Simulation summary

Ba2Cu3O4Cl2 (space group I4/mmm, no. 139) / MS2 / volume of the conventional unit cell (Z = 2) 427.5 Å³
CaCo2SiGa (space group I4mm, no. 107) / DFT (PBEsol) / volume of the conventional unit cell (10 atoms) 152.7 Å³
KNaAl2Ge2 (space group P4mm, no. 99) / DFT (PBEsol) / volume of the conventional unit cell 140.9 Å³ / number of formula units Z 1
Ni5Si (space group Cmmm, no. 65) / r2SCAN+rVV10 / volume of the conventional unit cell (Z = 2) 124.3 Å³